Simulation summary

- RaGdB12 (No. 123): r²SCAN formation energy -0.45 eV/atom
- IrPd3In4 (No. 123): r²SCAN formation energy -0.46 eV/atom